DFT (r2SCAN) gives hexagonal Cu2SrGe (space group P63/mmc, No. 194) a unit-cell volume of 162.4 Å³, a number of atoms in the cell of 8 and a volume per atom of 20.30 Å³.

DFT (PBEsol) predicts that orthorhombic MgCd2Te3 (space group Imm2, No. 44) has a volume of the unit cell (Z = 2) of 406.6 Å³ and a volume per atom of 33.88 Å³.